First-principles data

monoclinic Ba₂SiSe₄ (P2₁/m, no. 11), (10-1) surface plane, top layer Ba, then Se; r²SCAN+rVV10; theoretical surface bandgap Eg: 2.76 eV
orthorhombic BaAu₂GeS₄ (C222₁, no. 20), (011) surface plane, top layer AuS, then 3 S; r²SCAN; theoretical surface bandgap Eg: 1.26 eV
orthorhombic La₄Bi₂S₉ (Pnma, no. 62), (001) surface plane, top layer S, then Bi; r²SCAN+rVV10; theoretical surface bandgap Eg: 1.26 eV
orthorhombic SiAs₂, (010) surface plane, top layer As, then 2 As; r²SCAN+rVV10; theoretical surface bandgap Eg: 1.17 eV
monoclinic ZnN₄H₈Te (P2₁, no. 4), (001) surface plane, top layer H, then H (out of HTe), NH (out of N₂H₃), N, half a layer of H, NH₂ (out of N₂H₃), H, Te (out of HTe) and Zn; r²SCAN+rVV10; theoretical surface bandgap Eg: 3.07 eV
triclinic KC₆O₃NH₂Cl₂ (P-1, no. 2), (010) surface plane, top layer O, then H; r²SCAN+rVV10; theoretical surface bandgap Eg: 1.50 eV
DyMoO4Cl (C2/m), (110) surface, ending in Cl over O; r²SCAN (remark: 4f levels left out); theoretical surface bandgap Eg: 2.71 eV
monoclinic Fe₅O₈ (C2/m, no. 12), (111) surface plane, top layer O, then Fe₂O₂, O and Fe; r²SCAN; theoretical surface bandgap Eg: 0.66 eV
monoclinic NaMnZr₂F₁₁ (C2/m, no. 12), (100) surface plane, top layer half a layer of F, then F; r²SCAN+U; theoretical surface bandgap Eg: 4.37 eV
C3H9AsN6O4 (P-1), (010) surface, ending in H over N; r²SCAN+rVV10; theoretical surface bandgap Eg: 4.59 eV
hexagonal Cs₃W₂Cl₉ (P6₃/mmc, no. 194), (0001) surface plane, top layer Cs, then 3 Cl; r²SCAN+U+rVV10; theoretical surface bandgap Eg: 3.99 eV
triclinic NiSb₂F₁₂ (P-1, no. 2), (001) surface plane, top layer F, then F, F and Sb; r²SCAN+U+rVV10; theoretical surface bandgap Eg: 4.84 eV
C7H3AgN2O6 (P21/c), (010) surface, ending in O over ON; r²SCAN+rVV10; theoretical surface bandgap Eg: 1.16 eV
orthorhombic Y₃TaO₇ (C222₁, no. 20), (011) surface plane, top layer 2 O, then O; r²SCAN; theoretical surface bandgap Eg: 3.94 eV
Ca2MnFeO5 (Pnma), (001) surface, ending in 2 O over O; r²SCAN+U; theoretical surface bandgap Eg: 1.36 eV
monoclinic Sr₅CaTe₆ (C2/m, no. 12), (10-1) surface plane, top layer Sr₅CaTe₆, then Sr₅CaTe₆; r²SCAN+rVV10; theoretical surface bandgap Eg: 2.05 eV